Computed values

When Cd3NbAu4 (P4/mmm) is calculated with PBEsol, the unit cell volume is 142.9 Å³ and the number of atoms in the cell is 8.
We ran LDA on B1 zirconium monocarbide and found that its unit cell volume (Z = 4) is 99.53 Å³.
We ran PBEsol on KYPt4 (R-3m) and found that its unit cell volume (hexagonal axes) is 677.9 Å³ and its number of atoms in the cell is 36.
When CsFeBr4 (P4/mmm) is calculated with SevenNet-l3i5 (machine-learned potential), the unit-cell volume is 207.3 Å³ and the number of formula units Z is 1.
When Ta2Os4BeSi (P4/mmm) is calculated with r2SCAN, the cell volume V (8 atoms) is 113.3 Å³.
When Ra2ScUO6 (Fm-3m) is calculated with r2SCAN, the unit-cell volume is 634.4 Å³ and the number of atoms in the cell is 40.
When gallium antimonate (GaSbO4) (P21/c) is calculated with PBEsol, the conventional cell volume is 131.1 Å³ and the number of formula units Z is 2.
When BaPt2Al (Pmmn) is calculated with r2SCAN, the conventional cell volume is 189.9 Å³ and the number of formula units Z is 2.